Sr₂In₂O₅ (100) (Ima2) covered by ZnSiAs₂ (101) (I-42d)
functional: r2SCAN+rVV10 with HSE06 band edges
valence band step from Sr₂In₂O₅ to ZnSiAs₂: 0.46 eV
conduction band step from Sr₂In₂O₅ to ZnSiAs₂: -0.14 eV

InGaP₂ (112) (P-4m2) [zincblende (110)] covered by CdZnTe₂ (100) (P-4m2) [zincblende (110)]
functional: r2SCAN+rVV10 with HSE06 band edges
valence band step from InGaP₂ to CdZnTe₂: -0.30 eV
conduction band step from InGaP₂ to CdZnTe₂: -0.55 eV

P-4m2 InGaP2(001) [zincblende (100)] on F-43m BeTe(100), fit 2
functional: DFT-HSE06
remark: not checked against measurements
valence band step from BeTe to InGaP₂: -0.55 eV
conduction band step from BeTe to InGaP₂: -1.13 eV

GaSb (100) (F-43m) covered by InGaSb₂ (001) (P-4m2) [zincblende (100)], coincidence cell 2
functional: DFT-HSE06
remark: not checked against measurements
valence band step from GaSb to InGaSb₂: 0.09 eV
conduction band step from GaSb to InGaSb₂: -0.44 eV

MgB₇ (011) (Imma) covered by GeO₂ (10-10) (P3₁21)
functional: r2SCAN+rVV10 with HSE06 band edges
valence band step from MgB₇ to GeO₂: -3.50 eV
conduction band step from MgB₇ to GeO₂: -0.22 eV

CsPbBr₃ (100) (Pm-3m) covered by SnF₄ (001) (I4/mmm)
functional: r2SCAN+rVV10 with HSE06 band edges
valence band step from CsPbBr₃ to SnF₄: -5.77 eV
conduction band step from CsPbBr₃ to SnF₄: -1.25 eV

SrTe (100) (Fm-3m) covered by TiP₂S₆ (110) (Fdd2)
functional: r2SCAN+rVV10 with HSE06 band edges
valence band step from SrTe to TiP₂S₆: -1.74 eV
conduction band step from SrTe to TiP₂S₆: -1.61 eV

I41/amd ScPO4(110) on C2/m Y2Si2O7(110)
functional: r2SCAN+rVV10 with HSE06 band edges
valence band step from Y₂Si₂O₇ to ScPO₄: -0.80 eV
conduction band step from Y₂Si₂O₇ to ScPO₄: -0.71 eV

MoSe₂ (0001) (P6₃/mmc) covered by Nd₂O₃ (0001) (P-3m1)
functional: r2SCAN+rVV10 with HSE06 band edges
remark: 4f levels left out
valence band step from MoSe₂ to Nd₂O₃: -1.39 eV
conduction band step from MoSe₂ to Nd₂O₃: 2.48 eV

P-4m2 Ga2AsP(100) [zincblende (110)] on F-43m ZnS(110)
functional: DFT-HSE06
remark: not checked against measurements
valence band step from ZnS to Ga₂AsP: 1.44 eV
conduction band step from ZnS to Ga₂AsP: -0.20 eV

4H SiC(11-20) on Ia-3 Lu2O3(100)
functional: r2SCAN+rVV10 with HSE06 band edges
valence band step from Lu₂O₃ to SiC: 1.74 eV
conduction band step from Lu₂O₃ to SiC: -0.836 eV

BeO (11-20) (P6₃mc) covered by Y₆WO₁₂ (10-11) (R-3)
functional: r2SCAN+rVV10 with HSE06 band edges
valence band step from BeO to Y₆WO₁₂: 0.472 eV
conduction band step from BeO to Y₆WO₁₂: -4.71 eV

CaSc₂O₄ (100) (Pnma) covered by Cs₂O (10-14) (R-3m)
functional: r2SCAN+rVV10 with HSE06 band edges
valence band step from CaSc₂O₄ to Cs₂O: 1.29 eV
conduction band step from CaSc₂O₄ to Cs₂O: -1.64 eV

P42/nmc ZrO2(100) on F-43m ZnS(100)
functional: r2SCAN+rVV10 with HSE06 band edges
valence band step from ZnS to ZrO₂: -2.24 eV
conduction band step from ZnS to ZrO₂: 0.05 eV

Ba₂TiSi₂O₈ (100) (P4bm) covered by SrCO₃ (100) (Pnma)
functional: r2SCAN+rVV10 with HSE06 band edges
valence band step from Ba₂TiSi₂O₈ to SrCO₃: 0.789 eV
conduction band step from Ba₂TiSi₂O₈ to SrCO₃: 1.33 eV

GeSe (100) (Pnma) covered by MoSe₂ (0001) (P6₃/mmc)
functional: r2SCAN+rVV10 with HSE06 band edges
valence band step from GeSe to MoSe₂: -0.485 eV
conduction band step from GeSe to MoSe₂: -0.415 eV